## AgLi3Pd4Zr4 (Imm2)
DFT-HSE06 results
unit cell volume: 415.7 Å³
number of formula units Z: 2

## rock-salt lithium bromide
PBE+D3 results
unit cell volume (Z = 4): 160.6 Å³

## zinc monoxide (P4_2/mmc)
DFT-PBE results
unit cell volume: 49.53 Å³
number of formula units Z: 2

## ordered NiGa0.5Al0.5 (P4/mmm)
RPBE results
unit cell volume: 50.38 Å³
number of atoms in the cell: 4